K2MgCoH6 (P-3m1), (11-20) surface, 11.5 Å film | DFT (PBEsol) | surface energy σ 0.27 J/m²
La₂AuGa₇ (P-4m2) | DFT (r2SCAN) | formation energy -0.64 eV atom⁻¹
InGaSiF₆ (P3m1) | DFT (r2SCAN) (remark: signs depend on the cell's orientation) | NLO coefficient d33 2.17 pm/V | NLO coefficient d22 -0.23 pm/V | NLO coefficient d31 0.21 pm/V
NiGeS3 (Amm2) | r2SCAN+rVV10 shifted to the HSE06 gap | long-wavelength limit of the optical refractive index n∞ 2.36 | high-frequency dielectric constant ε∞ 5.57 | refractive index at 589 nm 2.56 | zero-frequency electronic birefringence Δn(0) 0.372 | Δn(589 nm) 0.447 | direct-transition absorption onset at α = 1 × 10⁴ cm⁻¹ 2.34 eV
Ba₄Nb₃O₁₂ (P6₃mc) | DFT (r2SCAN) | saturation magnetic polarisation Js 0.041 T | spin polarization ratio at the Fermi level -96 %
PrAlH₆ (R-3m), hole carriers | r2SCAN + SOC | maximum PF/τ at room temperature 16 ×10¹⁰ W/(m K² s) | maximum PF/τ at 600 K 61 ×10¹⁰ W/(m K² s) | maximum PF/τ at 900 K 110 ×10¹⁰ W/(m K² s)
ScTi₂S₄ (C2/m) | DFT (r2SCAN) | Vzz(Sc) -3.39 ×10²¹ V/m² | Sc quadrupolar asymmetry parameter ηQ 0.12 | Sc NQCC (absolute value) 18.0 MHz | highest Sc NQR frequency 3.86 MHz | Vzz(Ti) -2.87 ×10²¹ V/m² | Ti quadrupolar asymmetry parameter ηQ 0.10
LaCo₂GeP (I4mm) | r2SCAN + SOC | orbital magnetic moment of cobalt with spins along c 0.032 μB | orbital magnetic moment of cobalt with spins along the a axis 0.032 μB